We ran hybrid DFT (HSE06) on Ti3VCrN5 [R3m] (remark: doubtful) and found that its unit cell volume (hexagonal axes) is 276.1 Å³, its number of formula units Z is 3 and its volume per atom is 9.203 Å³.
When YAgSi [P-62m] is calculated with PET-OMat-S (machine-learned potential), the unit cell volume is 181.1 Å³ and the number of formula units Z is 3.
When Nd2Mn3Sb4S12 [P-1] is calculated with DFT (r2SCAN), the unit-cell volume is 470.4 Å³ and the number of atoms in the cell is 21.
We ran WC on ZnAlPSe [R3m] and found that its volume of the conventional unit cell (hexagonal axes) is 260.9 Å³ and its number of formula units Z is 3.
When NaLi2Ta3O6 [Cm] is calculated with r²SCAN+rVV10, the conventional cell volume (Z = 2) is 240.3 Å³.
We ran DFT (r2SCAN) on half-Heusler MgPtSb and found that its cell volume (12 atoms) is 249.2 Å³.
When Fe2P-type Pt2Ge [P-62m] is calculated with DFT (r2SCAN), the unit cell volume (Z = 3) is 139.3 Å³ and the volume per atom is 15.48 Å³.
When AgScSe2 [P3m1] is calculated with DFT (r2SCAN), the unit cell volume (Z = 1) is 95.45 Å³.